| Formula | Method | Remark | Result |
|---|---|---|---|
| MnO2 (110)/PtGeSe (010) heterostructure | r2SCAN+rVV10 with HSE06 band edges | - | barrier height for holes going from MnO2 to PtGeSe -1.23 eV; barrier height for electrons going from PtGeSe to MnO2 -0.35 eV |
| ZnF2 (100)/In4Te3 (010) heterostructure | r2SCAN+rVV10 with HSE06 band edges | - | barrier height for holes going from ZnF2 to In4Te3 -4.63 eV; barrier height for electrons going from In4Te3 to ZnF2 1.05 eV |
| GaAs (110)/Ga2AsP (100) [zincblende (110)] heterostructure | r2SCAN+rVV10 with dielectric-dependent hybrid r2SCAN band edges | not checked against measurements | barrier height for holes going from GaAs to Ga2AsP 0.22 eV; barrier height for electrons going from Ga2AsP to GaAs -0.28 eV |
| NaCl (110)/hexagonal MoTe2 (0001) heterostructure | r2SCAN+rVV10 with HSE06 band edges | - | barrier height for holes going from NaCl to MoTe2 -2.33 eV; barrier height for electrons going from MoTe2 to NaCl 3.14 eV |